| Compound | Theory | Remark | out-of-plane electronic dielectric constant of the film |
|---|---|---|---|
| Fm-3m SrF2(111) on monolayer SnS2 | r2SCAN+rVV10 | this method missed its lab check | 2.18 |
| I41/amd HfSiO4(101) on Fm-3m Ni(111) | r2SCAN+rVV10 | this method missed its lab check | 3.77 |